Simulation summary

According to r²SCAN, AgCuHgSnS4 (No. 82) has a F_vib(50 K) of 30 meV/atom, a F_vib(100 K) of 24 meV/atom, a F_vib(200 K) of 0.0 meV/atom, a F_vib(298 K) of -34 meV/atom, a F_vib(600 K) of -182 meV/atom and a F_vib(1000 K) of -437 meV/atom.
According to r2SCAN+rVV10, RbGe3As3 (No. 62) has a lattice thermal conductivity along the most conductive direction at 300 K (BTE, r2SCAN) of 5.69 W m⁻¹ K⁻¹.
At the HSE12 level, Li2MgSnTe4 (I-4) shows a calculated E_g (direct) of 2.504 eV and a directionally averaged hole effective mass (harmonic mean) of 0.469 m0.
According to r²SCAN, GaAlTe2 (No. 140) has a directionally averaged hole effective mass (harmonic mean) of 0.385 m0.
At the HSE06 level, C10H30N4NiO6 (No. 2) shows a calculated E_gap of 5.1 eV.
According to PBEsol, AlB2N2P (No. 156) (remark: doubtful) has a directionally averaged hole effective mass (harmonic mean) of 0.372 m0.
According to r2SCAN+rVV10, C11H11N3O6S (No. 9) has a NN H–O separation of 0.99 Å, a NN H–N separation of 1.01 Å, a NN C–H separation of 1.08 Å, a NN O–N separation of 1.23 Å, a NN C–N separation of 1.32 Å and a NN C–O separation of 1.34 Å.
At the r²SCAN level, Ag2SnF6 (No. 136) shows a r2SCAN band gap before spin-orbit correction of 1.72 eV.
According to HSE06, CaYPd4In2 (P-6m2) (remark: doubtful: it includes the strain energy of another functional's geometry) has a formation energy per atom of -0.9 eV per atom.
At the r2SCAN+rVV10 level, amorphous Al55Y24Si21 oxynitride with 44% N (remark: a learned potential made the glass) shows a mass per unit volume of 3.641 g cm⁻³, a Young's modulus E of 148.062 GPa, an average cation coordination of 4.613, an average bond distance of 1.981 Å and a formation energy E_f of -2.442 eV per atom.
According to r2SCAN+rVV10, the (0 1 1) facet of Na2ZnSiO4 (No. 7) (remark: may be polar) has a surface energy σ of 0.9 J/m².
According to r²SCAN, EuNbO3 (Imma) has a net spin moment of 1.4 μB per atom.
At the HSE06 level, a chemically disordered alloy of MgSixGe1−xN2 (x = 0.125) (No. 33) shows a calculated E_g^SOC of 4.34 eV and a calculated band gap bowing parameter of 0.26 eV.
At the HSE06+SOC level, free carriers (electrons) in RhSn (No. 198) shows a Seebeck coefficient at 900 K and a carrier concentration of 1e+18 cm⁻³ of 40 μV/K, a Seebeck coefficient at 900 K and a carrier concentration of 1e+19 cm⁻³ of 40 μV/K, a Seebeck coefficient at 900 K and a carrier concentration of 1e+20 cm⁻³ of 36 μV/K and a Seebeck coefficient at 900 K and a carrier concentration of 1e+21 cm⁻³ of -20 μV/K.
At the MACE-MPA-0 (machine-learned potential) level, Sc4NiAu2Ga (R-3m) shows a V/N of 19 Å3/atom.
According to r²SCAN, the (10-10) facet of MnCu4In (No. 186) (MnCuIn-terminated, with 2 Cu beneath) has an on-site magnetic moment μ of the outermost Mn atoms of 4.25 Bohr magnetons.
At the r²SCAN level, KCrP2S7 (No. 5) (temp. 300 K) shows a grain-interior phonon thermal conductivity parallel to a at 100 nm grain size of 1.2 W m⁻¹ K⁻¹, a phonon thermal conductivity in the b direction inside one 100 nm grain of 0.64 W m⁻¹ K⁻¹ and a κ_L ∥ c (within one 100 nm grain) of 0.26 W m⁻¹ K⁻¹.
According to r²SCAN, Ba2Au2Ga (No. 12) has a DOS(E_F) (with SOC) of 0.57 per eV per atom.
At the r²SCAN level, non-crystalline Co63B25Zr12 (remark: a learned potential made the glass) shows a mass per unit volume of 7.856 g cm⁻³ and a formation energy E_f of -0.118 eV per atom.
According to r2SCAN+rVV10, Al2Te5 (No. 12) has an in-plane conduction-band effective mass of 0.44 m0, an electron density-of-states effective mass of 0.61 m0, a conduction band effective density of states N_c at 300 K of 1.2e+19 cm⁻³, a ΔE to next CB of 0.34 eV, a hole effective mass of 0.51 m0 and an intralayer hole effective mass of 0.41 m0.
According to r²SCAN, Cu2ZnSiTeSe3 (No. 8) (temp. 300 K) has a heat-carrier mean free path (median) of 140 nm, a median heat-carrier speed of 2.3 km s⁻¹ and a median relaxation time of heat-carrying phonons of 50 ps.
According to r2SCAN shifted to the HSE06 gap, Ca3(SeO3)2Cl2 (No. 5) has a static index of refraction (electronic only) of 1.79, a clamped-ion dielectric permittivity ε(∞) of 3.20, a refractive index n (λ = 589 nm) of 1.81, a birefringence in the long-wavelength limit of 0.113, a Δn at 589 nm of 0.121 and an Abbe's number of 43.
At the r2SCAN+U level, RbCe2Br7 (No. 65) shows an energy above the convex hull of 50 meV/atom and a crystal density of 3.85 g cm⁻³.
According to r²SCAN, LaPdSn2 (No. 63) has an unscreened free-carrier plasma energy ħω_p of 4.12 eV, a lowest of the three principal unscreened plasma energies of 3.08 eV, a lowest plasmon energy of 12.46 eV, a solar absorptance α_s (opaque) of 46 %, a light transmittance τ_v of a 10 nm layer of 29 % and a spectral width of the indefinite-permittivity range of 0.00 eV.